Calculated properties

formula & space group & functional & cell volume (16 atoms) [Å³] \\
\hline
tetragonal Pd$_{2}$PtZn$_{5}$ & I4/mmm & r2SCAN & 224.6 \\